Simulation summary

Within r²SCAN, Sr₂Ca₈Mg [#12] is found to have an unscreened plasma frequency of 2.40 eV, a root mean square (RMS) electron velocity on the Fermi surface of 3.42 ×10⁵ m/s, an electrical resistivity times electron MFP of 32.3 ×10⁻¹⁶ Ω m², a minimum plasma frequency of 2.18 eV, a ħω_p (max) of 2.54 eV and a best-axis ρλ of 29.8 ×10⁻¹⁶ Ω m². Within r²SCAN, TaMnFe₂C [#123] is found to have an unscreened plasma frequency of 2.24 eV, a root mean square (RMS) electron velocity on the Fermi surface of 2.26 ×10⁵ m/s, an electrical resistivity times electron MFP of 23.8 ×10⁻¹⁶ Ω m², a minimum plasma frequency of 1.49 eV, a ħω_p (max) of 2.54 eV and a best-axis ρλ of 19.0 ×10⁻¹⁶ Ω m².